crystal; theory; ΔE_v (RuIn3 relative to ZrS3) [eV]; ΔE_c (RuIn3 relative to ZrS3) [eV]
tetragonal RuIn3(101)/monoclinic ZrS3(001) interface; r2SCAN+rVV10 with HSE06 band edges; 1.39; -0.02